Calculated properties

| compound | symmetry | functional | remark | result |
|---|---|---|---|---|
| LiMnN2 | I-42d | r2SCAN meta-GGA | - | magnetic moment 0.00 μB per formula unit |
| FeErO3 orthoferrite | - | DFT (PBE) | in its own antiferromagnetic order; 4f moments left out | total magnetic moment 0.00 μB per formula unit |
| trigonal Zr2H | P-3m1, No. 164 | r2SCAN meta-GGA | - | net magnetic moment per f.u. 0.00 Bohr magnetons |
| rhombohedral CoLi3Na3Br8 | R-3m, No. 166 | r2SCAN+U+rVV10 | - | net magnetic moment 0.00 μB per formula unit |
| cubic Ru3ScC | Pm-3m, No. 221 | DFT (PBEsol) | - | magnetic moment per formula unit 0.00 μB |
| tetragonal MnNi3Y2Ge4 | P-4m2, No. 115 | PBEsol+SOC | other calculations of this phase find no net moment | total magnetic moment per formula unit 2.34 μB |
| rhombohedral Zr3GaSc3O12 | R3, No. 146 | r2SCAN meta-GGA | - | magnetic moment 0.00 μB per formula unit |
| tetragonal FeSr2O3I | P4/nmm, No. 129 | r2SCAN+U+rVV10 | - | total magnetic moment per formula unit 0.00 μB |
| monoclinic Ta2SbO7 | Cc, No. 9 | r2SCAN+rVV10 | - | magnetic moment 0.00 μB per formula unit |
| GeSiSe3 | C2/m | r2SCAN+D4 | - | magnetic moment 0.00 μB/formula unit |
| NiFe | Pm-3m | DFT (PBEsol) | - | magnetic moment 3.48 μB/formula unit |
| trigonal PtCoF6 | P-31c, No. 163 | r2SCAN meta-GGA | - | total magnetic moment per formula unit 3.00 μB |